Simulation summary

- SnGe3O8 [Immm], hole-type charge carriers: PBEsol on HSE06 bands m*_cond ∥ a at T = 300 K 1.9 m_e, m*_cond ∥ b at T = 300 K 1.3 m_e, m*_cond (∥ c, 300 K) 1.2 m_e
- Sc3NiGa2Al3 [P31m], cadmium at the gallium position (Cd_Ga), substituted fraction x = 1/6: HSE (remark: doubtful: it includes the strain energy of another functional's geometry) ΔE_sub 1.43 eV
- La2AuZn4Al3 [P-4m2]: r²SCAN atomic volume 20.1 Å³/atom
- lanthanum aluminate [P2_1/m]: r²SCAN La-site bond length averaged over the 6 nearest neighbours 2.472 Å
- Ag4(SO4)Te [P213]: r²SCAN average electron effective mass 0.36 m_e
- Mn2PtSb6 [P-31m]: r²SCAN+SOC magnetocrystalline anisotropy energy per unit volume 0.43 MJ/m³, E_MCA 0.29 meV per magnetic atom
- CaNiP2O7 [P-1]: r²SCAN+U elastic constant C11 169 GPa, elastic constant C12 61.3 GPa, elastic constant C13 63.4 GPa, elastic constant C22 207 GPa, elastic constant C23 52.2 GPa, elastic constant C33 103 GPa
- CuMgRhO4 [Imma]: r²SCAN T_ord (mean field) 288 K, θCW 196 K, magnon bandwidth W 367 meV
- Ni3Fe4(PO4)6 [P-1], (010) surface plane, a half layer of O termination above a half layer of O and FeO, from the bulk band edges: HSE surface ionization potential (IP) 8.39 eV
- V2Zn5Fe [C222], in the unit cell of V2AlZn5: HSE12s density of states N(E) averaged over approximately EF ± 0.2 eV 0.226 states/eV per atom, electron spin polarization in an energy window around EF -77.43 %, largest atomic spin magnetic moment 3.589 μ_B
- VCrZn4 [F-43m]: r²SCAN vanadium electric field gradient (Vzz) 0.00 ×10²¹ V/m², chromium electric field gradient (Vzz) 0.00 ×10²¹ V/m², zinc electric field gradient (Vzz) 1.25 ×10²¹ V/m², asymmetry parameter of the electric field gradient at Zn 0.00, absolute value of eQV_zz/h at the zinc nucleus 3.68 MHz, maximum zinc nuclear quadrupole resonance (NQR) frequency 1.10 MHz
- Zr5Ni4Al [P4/m], +1.6% axial strain in the [110] direction: r²SCAN atomic volume 17.1 Å³/atom
- Ba2InSe4 [P2_1/m]: HSE calculated SOC-corrected band gap 0.00 eV
- In2CS [I-42d]: SevenNet-l3i5 (machine-learned potential) Voigt–Reuss–Hill shear modulus 34.41 GPa, Hill Young's modulus EH 90.64 GPa, stiffness matrix element C11 116.7 GPa, stiffness matrix element C12 66.34 GPa, stiffness matrix element C13 67.80 GPa, stiffness matrix element C33 106.6 GPa
- hexagonal GaN (10-10) with an α-Ti3AlC2 (0001) overlayer: r²SCAN+rVV10 (remark: this method failed a lab check: work of separation) ideal work of separation (W_sep) 3.93 J/m2
- Sc3SeS3 [I4_132], (100) surface plane: r²SCAN Ead (intact H2, r2SCAN) -0.19 eV
- Ba4PdPtBr2 [P2/m]: r²SCAN+rVV10 formation energy per atom -1.35 eV/atom
- W (110)/rock salt-type LiCl (001) interface: r²SCAN+rVV10 (remark: this method failed a lab check: a work of adhesion's change between two substrates) separation work 0.46 J/m2, work of adhesion Wad (at most 2γ_metal) 0.46 J/m2, contact angle 152 °
- strontium aluminate [P6_122]: r²SCAN directionally averaged high-frequency permittivity 2.76
- TaVNbRu [P4mm], in the unit cell of TaVMoRu: HSEsol min. optical phonon freq. at Γ (imag. as negative) 149.6 1/cm
- Yb2NiPdSb2 [P-4m2]: GGA-PBEsol ρ 9.591 g/cc, average nearest-neighbor distance 2.739 Å, a-axis length 4.504 Å, unit-cell edge length c 6.440 Å, Ni-site bond length averaged over the 8 nearest neighbours 2.733 Å
- RbCaP3O9 [P-6c2]: r²SCAN absolute value of eQV_zz/h at the calcium nucleus 0.837 MHz, maximum calcium nuclear quadrupole resonance (NQR) frequency 0.179 MHz, phosphorus electric field gradient (Vzz) -7.78 ×10²¹ V/m², asymmetry parameter of the electric field gradient at P 0.86
- Sc12Co6Sb [Im-3]: r²SCAN shear modulus 40.0 GPa, modulus of elasticity in tension 103 GPa, Poisson coefficient 0.28, ρ 4.65 g/cc, bulk modulus (K) 78.3 GPa, universal anisotropy index A^U 0.04
- Rb2HfBrI5 [I4mm]: TASK calculated direct gap Eg,dir 3.112 eV
- Na2TaBiO6 [R3]: GGA-PBEsol calculated direct gap Eg,dir 1.715 eV
- CaAl2SiGeO8 [P3]: rigid-ion Morse (force field) atomic volume 12.9 Å³/atom
- protoenstatite (magnesium metasilicate): r²SCAN net magnetization 0.00 μB per atom
- AgCuZrSe3 [P2_1/m]: r²SCAN mh* along b 0.22 m_e, effective mass of holes at 4° to the c-axis 0.60 m_e, hole mass 4° off the bc-plane normal 4.7 m_e
- Na4Cd2Si3O10 [C2/c]: r²SCAN specific heat at constant volume at 298 K 0.616 J g⁻¹ K⁻¹
- 3R-CuCrO2 (01-12) with a cubic TiN (100) overlayer, lattice match 2: r²SCAN+rVV10 smallest cross-interface atomic separation 2.04 Å, dipole potential step across the interface -0.576 eV
- TeSeBr [Cmcm]: r²SCAN+rVV10 unscreened Drude plasma energy 4.10 eV, lowest principal unscreened plasma frequency 0.61 eV, lowest plasmon excitation energy 4.04 eV, interband absorption onset energy 1.41 eV, width of the transparent region above the plasmon frequency 2.17 eV, percentage of solar radiation absorbed by an opaque slab 47 %
- Fr3Be2F8 [R-3m]: r²SCAN Be–F nearest-neighbor distance 1.54 Å, Fr–F nearest-neighbor distance 3.08 Å